DFT results

compound; space group; functional; result
Mg2AsN3; Cmc21; DFT-r2SCAN; unit cell volume (24 atoms) 287.3 Å³
Ir₂PrGe₂; No. 129; DFT-r2SCAN; unit cell volume (10 atoms) 184.4 Å³
BiTl₃Na₂; No. 12; r2SCAN+rVV10; "unit-cell volume (Z = 2) 336.4 Å³; volume per atom 28.03 Å³"
RbAuBrCl2; C2/m; r2SCAN+rVV10; "volume of the conventional unit cell (20 atoms) 596.4 Å³; volume per atom 29.82 Å³"